First-principles data

Compound	Space group	Method	Electrons per atom (filled shells, Ga 4p)	Band centre from the Fermi level (filled shells, Ga 4p) [eV]
Y2NiGa3	Cm	r²SCAN	2.3	-2.67